First-principles data

Hf₃Mo₄ in I4/mmm, No. 139 by DFT (PBEsol) -> unit cell volume (14 atoms) 242.0 Å³
CsCl₃ in Pnma, No. 62 by HSE06+D3 -> unit cell volume 527.5 Å³, number of atoms in the cell 16